| Compound | Symmetry | System | Theory | Remark | Result |
|---|---|---|---|---|---|
| K₂HfBr₆ | Fm3̄m | - | r2SCAN+rVV10 shifted to the HSE06 gap | - | photon energy at which the direct absorption coefficient reaches 10 μm⁻¹ 4.57 eV; α_direct at λ = 589 nm 0.00 per μm; η_max of an ideal 0.5 μm thick solar cell (direct transitions only) 0.0 % |
| EuAgMo₂O₈ | I4̄ | - | r2SCAN | - | effective density of states for holes at T = 300 K 1.1e+21 per cm³; spacing between the uppermost valence band and the next one of like spin 0.00 eV; energy distance to the opposite-spin VBM 0.06 eV |
| (110) Mg₂NbPd₃ surface | P4/mmm | 8.2 Å film | HSE06 | - | calculated bandgap energy 0.00 eV |
| Zr₂BrCl₃ | P6̄m2 | - | HSE06 | - | calculated minimum direct band gap 1.92 eV; calculated SOC-corrected band gap 0.98 eV |
| Sn5Te6 | R-3m | - | PBEsol with spin–orbit coupling | - | square root of the mean-square Fermi velocity 0.49 ×10⁶ m/s; logarithmic moment ω_ln of the Eliashberg function 7.4 meV; coupling-weighted RMS phonon energy 9.5 meV; product λ⟨ω²⟩ of electron-phonon coupling strength and mean-square phonon energy 45 meV²; phonon energy ħω where cumulative λ(ω) reaches λ/2 8.0 meV; maximum phonon energy 19 meV |
| PbCdSn2Se4 | Cccm | - | r2SCAN | doubtful: it includes the strain energy of another functional's geometry | E − E(I4/mmm ordering) 7.936 meV per atom |
| EuLuPd₂ | P4/mmm | - | r2SCAN | - | number of electrons in occupied 5d states per Eu atom 1.6; occupied Eu 5d band center relative to the Fermi level -2.23 eV; number of electrons in occupied 4f states per Eu atom 6.8; occupied Eu 4f band center relative to the Fermi level -0.37 eV; number of electrons in occupied 5d states per Lu atom 1.9; occupied Lu 5d band center relative to the Fermi level -2.78 eV |
| Cu4PdO8 | F-43m | - | LDA | - | mean density of states in a window of roughly ±0.4 eV centred on E_F 1.079 states/eV per atom; maximum spin magnetic moment on a single atom 0.001 μB |